## BiAsO3 (space group Pna21), scheme: MBD-FI, parts: layers
HSE06+MBD-FI (on r2SCAN+D4's structures) results
exfoliation energy in HSE06+MBD-FI: 16.2 meV/Å²